Calculated properties

r²SCAN+U run on trigonal BiNiPuO6 (space group P-31c, no. 163) finished: energy above hull = 29 meV/atom, density = 8.28 g/cm³, formation energy with spin-orbit coupling = -1.889 eV/atom
r²SCAN+rVV10 run on triclinic Na2SnS3·7H2O (space group P-1, no. 2) finished: energy above hull = 6 meV/atom, cohesive energy = 3.56 eV/atom, density = 2.01 g/cm³, formation energy with spin-orbit coupling = -1.058 eV/atom [observed: density 1.97 g/cm³ (triclinic, directly measured)]